Compound, Symmetry, Method, Lattice constant a [Å], Lattice constant b [Å], Lattice constant c [Å], Density [g/cm³], Mean distance to the nearest neighbour [Å], Β of the conventional cell [°]
Ti2Mo5, C2/m, DFT (r2SCAN), 10.04, 3.145, 7.006, 8.721, 2.688, 97.87